{"formula": "Ta3B4 deposited on N-terminated diamond(100)", "xc": "DFT (r2SCAN)", "γ_int [J/m²]": 2.95}